Calculated properties

Compound & Space group & Functional & Average distance d_avg from Nb to the 6 nearest atoms [Å] \\
\hline
Nb4AsP3 & Cm & DFT (r2SCAN) & 2.565 \\